[r²SCAN] ZnSbF₅ (P2₁/c, No. 14): energy above the ground-state hull = 35 meV/atom, E_coh per atom = 3.69 eV atom⁻¹, density = 4.80 g cm⁻³, formation energy with SOC = -2.485 eV atom⁻¹
[r²SCAN] indium oxide (Pnma, No. 62): density = 7.78 g cm⁻³, decomposition energy (negative if stable) = 223 meV/atom, E_coh per atom = 4.29 eV atom⁻¹ [measured: In2O3 (Ia-3): cohesive energy = 4.46 eV per atom (heats of formation); In2O3 (cubic, Ia-3): density = 7.18 g/cm³ (298 K)]
[r²SCAN] ordered Mg₀.₅Zn₀.₅Pt (P4/mmm, No. 123): N_5d(EF) of Pt in states/(eV·Pt atom) = 0.15, N_3d(EF) of Zn in states/(eV·Zn atom) = 0.008
[r²SCAN+U] MgTiSn(PO₄)₃ (R3c, No. 161): electron band mass = 0.55 m0
[r²SCAN] iron boride (Fe₅B₂) (C2/c, No. 15), (3 1 1)-oriented surface: work function = 4.5 eV
[r²SCAN] intermetallic HfZr₂Rh₃ (Immm, No. 71): elastic constant C11 = 245 GPa, elastic constant C12 = 160 GPa, elastic constant C13 = 114 GPa, elastic constant C22 = 262 GPa, elastic constant C23 = 148 GPa, elastic constant C33 = 263 GPa
[r²SCAN+U] yavapaiite (potassium iron(III) sulfate): Weiss temperature θW = -51 K
[PET-OMat-S (machine-learned potential)] TaNb2Ir (P42/mmc), neutral Ta vacancy, 32-atom cell, from the pure elements: defect formation enthalpy ΔHf = 3.1 eV
[r²SCAN] In4AsP3 (P-43m): r2SCAN electronic dielectric constant = 10.25
[HSE06] amorphous La–Si–O (18.2 at.% La, 18.2 at.% Si and 63.6 at.% O), Sn_Si defect, averaged over sites (remark: this method missed its lab check; a learned potential made the glass): unrelaxed charge transition level from E_VBM, -2 → -1 in the -2 geometry = 1.42 eV, energy separation from the vertical -2 → -1 level up to the conduction band edge = 4.41 eV
[r²SCAN] intermetallic Sc₂Mg (Cmcm, No. 63): density = 2.64 g cm⁻³
[r²SCAN] barium zinc silicide (Ba₃Zn₂Si₄) (C2/m, No. 12): superconducting transition temperature for μ* = 0.10 = 0.00 K, superconducting transition temperature for μ* = 0.16 = 0.00 K